Bi2Pt2O7 pyrochlore / r2SCAN meta-GGA / bulk modulus: 199 GPa
α-ThSi2-type LaGe2 (I41/amd) / r2SCAN meta-GGA / bulk modulus: 70 GPa